Calculations on orthorhombic tin(II) iodide (SnI$_2$) (Pnma, #62) with rev-vdW-DF2 yield a cell volume V (Z = 4) of 467.0 Å³.